Simulation summary

trigonal TaZr₂C₃ in P3̄m1 was studied in DFT-PBE, where its cell volume (6 atoms) equals 74.16 Å³.
Within r²SCAN+D3(BJ), triclinic C₃H₃N₇S₃ in P1̄ is found to have a cell volume of 433.0 Å³ and a number of atoms in the cell of 32.
RhSi in P21/c was studied in DFT (r2SCAN), where its cell volume (Z = 4) equals 105.5 Å³.
Within DFT (r2SCAN), trigonal TiV₂SiC₄ in P3m1 is found to have a cell volume (Z = 1) of 92.12 Å³ and a volume per atom of 11.52 Å³.
Within DFT (r2SCAN), high tridymite (silica) is found to have a cell volume (Z = 4) of 202.8 Å³.
orthorhombic RhTi₇ in Immm was studied in MACE-MPA-0 (machine-learned potential), where its cell volume equals 263.3 Å³ and its number of atoms in the cell equals 16.
Within r²SCAN+D3(BJ), monoclinic PNO₂F₆ in C2/m (remark: doubtful: two programs disagree under rVV10) is found to have a cell volume of 233.2 Å³, a number of atoms in the cell of 20 and a volume per atom of 11.66 Å³.
Within DFT (r2SCAN), tetragonal Pa₉Th in P4/nmm is found to have a cell volume of 503.8 Å³, a number of atoms in the cell of 20 and a volume per atom of 25.19 Å³.
Within PET-MAD-S 1.6 (machine-learned potential), rhombohedral LiSbS₂ in R3̄m is found to have a cell volume (hexagonal axes) of 244.4 Å³ and a number of atoms in the cell of 12.
Within DFT-PBE, bcc ruthenium is found to have a cell volume of 28.64 Å³ and a number of atoms in the cell of 2.
orthorhombic MoWTiTa in Pmmn was studied in EAM (force field), where its cell volume (Z = 2) equals 134.0 Å³.
Within WC, AuGaI4 in I-4 is found to have a cell volume (Z = 2) of 450.6 Å³.
Within DFT-PBE, hexagonal Si₃As₄ in P6₃/m is found to have a cell volume of 357.5 Å³, a number of atoms in the cell of 14 and a volume per atom of 25.53 Å³.
Within DFT-PBEsol, α-bismuth triborate in C2 is found to have a cell volume (Z = 2) of 233.0 Å³.
Within vdW-DF-cx, monoclinic indium monoselenide is found to have a cell volume (Z = 4) of 211.5 Å³.
trigonal barium disilicide in P3̄m1 was studied in DFT (LDA), where its cell volume (3 atoms) equals 71.77 Å³.